Simulation summary

With r²SCAN, we obtain for the Ti₂CrPt (101) surface (space group P4/mmm, no. 123) (Ti-terminated, with Pt beneath) a workfunction of 3.82 eV. With r²SCAN, we obtain for RhTi₂Te₄ (space group C2/m, no. 12) a mean net atomic charge of Rh from Bader analysis of -0.15 e, a mean net atomic charge of Ti from Bader analysis of 1.39 e and a mean net atomic charge of Te from Bader analysis of -0.66 e.